DFT results

[PBEsol] AlGaB₂N₄ [Cm]: unit-cell volume = 132.4 Å³, number of atoms in the cell = 16
[r2SCAN+D3(BJ)-ATM+SOC] TaW2Mo [Immm]: unit-cell volume = 129.3 Å³, number of atoms in the cell = 8
[PET-MAD-S 1.6 (machine-learned potential)] Au₃CsO₂ [P3̄m1] (remark: doubtful: it relaxed to a cell whose proportions differ from the given one's by over 8%): unit-cell volume = 150.1 Å³, number of atoms in the cell = 6
[MACE-MPA-0 (machine-learned potential)] FeCrB₈ [P2/m]: unit-cell volume (Z = 1) = 72.93 Å³
[PET-OMat-S (machine-learned potential)] Al₈PtNiCo₄Ru₂ [I4/mmm]: unit-cell volume = 403.6 Å³, number of atoms in the cell = 32
[PBEsol] CoPtSi [F4̄3m]: unit-cell volume (Z = 4) = 161.9 Å³, volume per atom = 13.49 Å³
[PBEsol] VHgCdO₄ [Cm]: unit-cell volume (14 atoms) = 187.2 Å³
[HSE06] CaSrSeTe [R3m]: unit-cell volume (hexagonal axes, 12 atoms) = 379.1 Å³, volume per atom = 31.59 Å³
[LDA] GeSiS₄ [I4̄]: unit-cell volume = 256.9 Å³, number of formula units Z = 2
[SCAN+rVV10] KLiZnS2 [I-4m2]: unit-cell volume (Z = 2) = 198.9 Å³
[r²SCAN] AlIr₆Zr [P4/mmm]: unit-cell volume (8 atoms) = 118.3 Å³
[r²SCAN] Sc4CoPd2Zn [R-3m]: unit-cell volume (hexagonal axes) = 415.7 Å³, number of atoms in the cell = 24